At the r2SCAN level, CaLaPH2 in Cmcm shows a r2SCAN gap without the coupling of 0.78 eV.
At the r2SCAN level, LiBaNpO5 in C2/c shows a r2SCAN gap without the coupling of 1.27 eV.
At the r2SCAN level, As2SO6 in P2_12_12 shows a r2SCAN gap without the coupling of 4.90 eV.
According to r2SCAN, Na3Ba2PaS6 in C2/m has a r2SCAN gap without the coupling of 2.24 eV.
At the r2SCAN level, Mg2AsH in P2_1/m shows a r2SCAN gap without the coupling of 2.28 eV.
According to r2SCAN, Li2BaSiO4 in P63cm has a r2SCAN gap without the coupling of 5.32 eV.
At the r2SCAN level, NaSrAsO4 in Pnma shows a r2SCAN gap without the coupling of 4.40 eV.
According to r2SCAN, Cs2K2Cd3O5 in P-1 has a r2SCAN gap without the coupling of 1.75 eV.
At the r2SCAN level, InGaSnO5 in P2/m shows a r2SCAN gap without the coupling of 2.21 eV.
According to r2SCAN, CsRbSiSeS2 in C2/m has a r2SCAN gap without the coupling of 3.03 eV.
At the r2SCAN level, La5O4(SeO3)2Cl3 in C2/m shows a r2SCAN gap without the coupling of 4.23 eV.
At the r2SCAN level, C14H12Cl2N2 in P21/c shows a r2SCAN gap without the coupling of 2.11 eV.
At the r2SCAN level, LiAc4AgO8 in Cmmm shows a r2SCAN gap without the coupling of 0.79 eV.
At the r2SCAN level, C8H6O4 in P-1 shows a r2SCAN gap without the coupling of 2.82 eV.